When PaOF$_{3}$ in Cm, No. 8 is calculated with r2SCAN+rVV10, the net moment is 0.00 μB per formula unit.
We ran r2SCAN+U on RbPuVF6 in Imma and found that its net moment is 0.00 μB per formula unit.
We ran r2SCAN meta-GGA on MnLi$_{4}$Te$_{3}$O$_{12}$ in P2, No. 3 (remark: another spin order may be lower) and found that its net moment is 3.0 μB per formula unit.
We ran DFT-LDA on Cr$_{3}$Pb$_{2}$As$_{2}$O$_{2}$ in I$\bar{4}$m2, No. 119 (remark: another spin order may be lower) and found that its net moment is 3.40 μB per formula unit.
We ran r2SCAN+U on VZnO$_{3}$ in Pnma, No. 62 and found that its net moment is 0.00 μB per formula unit.
We ran revPBE on CuZnO2 in P-4m2 and found that its net moment is 0.91 μB per formula unit.
When Pb$_{2}$Rb$_{2}$Se$_{3}$ in C2/c, No. 15 is calculated with r2SCAN+rVV10, the net moment is 0.00 μB per formula unit.
We ran r2SCAN meta-GGA on FeSrTeO$_{6}$ in C2, No. 5 and found that its net moment is 0.00 μB per formula unit.
When Fe$_{5}$S$_{4}$ in I4/m, No. 87 is calculated with GGA-PBEsol (remark: another spin order may be lower), the net moment is 4.49 μB per formula unit.
We ran optPBE-vdW on Co$_{2}$CaSb$_{2}$ in I4/mmm, No. 139 and found that its net moment is 1.42 μB per formula unit.
We ran r2SCAN+rVV10 on Mg$_{4}$CsP$_{3}$ in R$\bar{3}$m, No. 166 and found that its net moment is 0.00 μB per formula unit.
We ran DFT-LDA on HgPd$_{5}$ in Cm, No. 8 and found that its net moment is 0.00 μB per formula unit.
When Fe$_{6}$MoTi$_{5}$ in Immm, No. 71 is calculated with r2SCAN meta-GGA (remark: doubtful; another spin order may be lower), the net moment is 2.20 μB per formula unit.
When Mn$_{3}$TeO$_{6}$ in R3, No. 146 is calculated with RPBE, the net moment is 5.02 μB per formula unit.
We ran r2SCAN meta-GGA on NiPt8 in I4/mmm and found that its net moment is 2.84 μB per formula unit.
When NiZrGe in Pnma, No. 62 is calculated with r2SCAN meta-GGA, the net moment is 0.00 μB per formula unit.